{"compound": "Al6NiCo5", "space_group": "Cmmm, #65", "method": "r²SCAN", "formation energy [eV/atom]": -0.57}
{"compound": "Be2RuSi", "space_group": "F-43m, #216", "method": "r²SCAN", "density ρ [g/cc]": 5.71, "crystal binding energy relative to isolated atoms [eV/atom]": 4.75, "N(EF) [per eV per atom]": 0.519}
{"compound": "TbLiO2", "space_group": "Pnma, #62", "method": "r²SCAN", "Fröhlich coupling constant α for electrons": 3.09, "polaron binding energy E_pol (electron) [meV]": 223, "polaron effective mass m*p (electron) [m_0]": 2.2, "mean LO phonon frequency ωLO [meV]": 70}
{"compound": "SiO2", "space_group": "C2221", "system": "F on O's site, site 8c at 0.16 0.22 0.95, in the growth that favours it most", "method": "r2SCAN with HSE06 band edges", "formation energy at the VBM for charge state +1 [eV]": -2.65, "formation energy at the VBM for charge state 0 [eV]": 2.13, "formation energy at the VBM for charge state -1 [eV]": 7.42}
{"compound": "MoW2Se2S4", "space_group": "P-6m2, #187", "system": "fluorine-for-sulfur substitution, site 2h at 1/3 2/3 0.41, in the growth that favours it most", "method": "r2SCAN+rVV10 with HSE06 band edges", "E_form (EF at midgap) [eV]": 1.83}
{"compound": "Sn3In4Ba2Ge", "space_group": "P-4m2, #115", "method": "r²SCAN", "Fermi-level density of states g(EF) in the presence of SOC [per eV per atom]": 0.32}
{"compound": "SrHe2TiF6", "space_group": "Fm-3m, #225", "method": "LDA", "remark": "doubtful", "harmonic mean of the directional hole effective masses [m_0]": 5.652}
{"compound": "SnLiRbF6", "space_group": "P312, #149", "method": "GGA-PBEsol", "electron band mass [m_0]": 0.79}
{"compound": "Ba2LaYSe4", "space_group": "P2/m", "method": "r2SCAN+rVV10", "minimum yttrium–selenium bond distance d_min [Å]": 2.93, "minimum lanthanum–selenium bond distance d_min [Å]": 3.03, "minimum barium–selenium bond distance d_min [Å]": 3.20}
{"compound": "Zn3IrSc3Ge2", "space_group": "P-62m, #189", "method": "r²SCAN", "spectral position of the reflectivity minimum [nm]": 530, "minimum reflectance of the dip [%]": 40}
{"compound": "BiPd8Fe2", "space_group": "C2/m, #12", "method": "r²SCAN", "Fe magnetic moment [Bohr magnetons]": 3.51}
{"compound": "ZrPdCu4", "space_group": "F-43m", "method": "r²SCAN", "elastic tensor component C11 [GPa]": 267, "elastic tensor component C12 [GPa]": 120, "elastic tensor component C44 [GPa]": 66.3}
{"compound": "Zn2Ag2Ba3P4", "space_group": "P-3m1, #164", "method": "r2SCAN+rVV10", "Pugh ratio (K/G)": 1.65, "longitudinal speed of sound [km/s]": 4.49, "S-wave velocity VS [km/s]": 2.60, "average sound velocity [km/s]": 2.89, "TD [K]": 297, "minimum phonon thermal conductivity [W/(m·K)]": 0.64}
{"compound": "Au4Cu2Sr3", "space_group": "C2/m, #12", "method": "r²SCAN", "atomic volume [Å³/atom]": 24.4}
{"compound": "K3ErSi3O10H2", "space_group": "Pnma, #62", "system": "erbium antisite on the potassium site, site 4c at 0.13 0.25 0.08", "method": "r2SCAN with HSE06 band edges", "remark": "further charges may be stable; 4f levels left out", "ε(+2/+1) − Ev [eV]": 5.25, "Ec − ε(+2/+1) [eV]": 1.28, "ε(+1/0) − Ev [eV]": 6.18, "Ec − ε(+1/0) [eV]": 0.35}
{"compound": "InBi3Ag4S8", "space_group": "R-3m, #166", "system": "hole transport", "method": "HSE06 with spin–orbit coupling", "(PF/τ)_max (300 K, abs(S) ≥ 100 μV/K) [×10¹⁰ W/(m K² s)]": 14}